Simulation summary

Li₃SSi [R3̄m]; DFT-HSE06; theoretical bandgap energy: 1.4 eV
Cu2MgTiS4 [I-42m], Nb on Ti's site; r2SCAN with HSE06 band edges (remark: further charges may be stable); zero-phonon line for hole capture in charge state 0: 1.42 eV; dFC (hole capture, initial charge state 0): 0.19 eV; mean phonon energy ħω for hole capture at q = 0: 44 meV; lower-bound Huang-Rhys factor for capture of a hole by the defect with charge 0: 4.4; classical activation energy for non-radiative capture of a hole by the defect with charge 0: 1.95 eV; Eem (radiative h⁺ capture, initial charge 0): 1.23 eV
Ba₂Bi₄Ga [I4/mmm]; r2SCAN+rVV10; plasma energy ħω_p: 5.65 eV; rms Fermi velocity ⟨v_F²⟩^(1/2): 11.0 ×10⁵ m/s; ρλ: 17.7 ×10⁻¹⁶ Ω m²; plasma frequency along the direction where it is lowest: 2.07 eV; maximum Drude plasma frequency: 6.76 eV; figure of merit ρλ along the optimal transport axis: 12.7 ×10⁻¹⁶ Ω m²
V3Ag2 [I4/mmm], (110) surface, 4.2 Å film; HISS; theoretical bandgap energy: 0.0 eV